TaNb4V (P-3m1); r2SCAN; energy above hull: 53 meV/atom; cohesive energy: 6.38 eV/atom; states at Fermi level: 1.02 per eV per atom; unenhanced Sommerfeld coefficient: 14.46 mJ/(mol K²); density: 9.55 g/cm³; formation energy with spin-orbit coupling: 0.016 eV/atom
CoGaTi2 (P4/mmm, tetragonal); r2SCAN; energy above hull: 49 meV/atom; cohesive energy: 4.67 eV/atom; states at Fermi level: 0.34 per eV per atom; unenhanced Sommerfeld coefficient: 3.20 mJ/(mol K²); density: 6.40 g/cm³
Ag3AlZn6 (P2_1/m, monoclinic); r2SCAN; energy above hull: 18 meV/atom; cohesive energy: 2.13 eV/atom; states at Fermi level: 0.24 per eV per atom; unenhanced Sommerfeld coefficient: 5.6 mJ/(mol K²); density: 8.15 g/cm³
Cu4PtSi (C2/m, monoclinic); r2SCAN; energy above hull: 55 meV/atom; cohesive energy: 4.50 eV/atom; states at Fermi level: 0.33 per eV per atom; unenhanced Sommerfeld coefficient: 4.68 mJ/(mol K²); density: 10.75 g/cm³; formation energy with spin-orbit coupling: -0.166 eV/atom
CrFeSi2 (P21); r2SCAN; energy above hull: 47 meV/atom; cohesive energy: 4.58 eV/atom; states at Fermi level: 0.23 per eV per atom; unenhanced Sommerfeld coefficient: 2.20 mJ/(mol K²); density: 5.87 g/cm³
AgSb4Se7 (P-3m1, trigonal); r²SCAN+rVV10; energy above hull: 8 meV/atom; cohesive energy: 3.02 eV/atom; states at Fermi level: 0.30 per eV per atom; unenhanced Sommerfeld coefficient: 8.5 mJ/(mol K²); density: 6.15 g/cm³; formation energy with spin-orbit coupling: -0.243 eV/atom
IrRu4Sc5 (P4/mmm, tetragonal); r2SCAN; energy above hull: 10 meV/atom; cohesive energy: 5.93 eV/atom; states at Fermi level: 0.59 per eV per atom; unenhanced Sommerfeld coefficient: 14.0 mJ/(mol K²); density: 8.36 g/cm³; formation energy with spin-orbit coupling: -0.679 eV/atom
CeLa2Pt3Sn3 (Amm2, orthorhombic); r2SCAN; energy above hull: 6 meV/atom; cohesive energy: 5.43 eV/atom; states at Fermi level: 0.27 per eV per atom; unenhanced Sommerfeld coefficient: 5.76 mJ/(mol K²); density: 10.58 g/cm³; formation energy with spin-orbit coupling: -1.125 eV/atom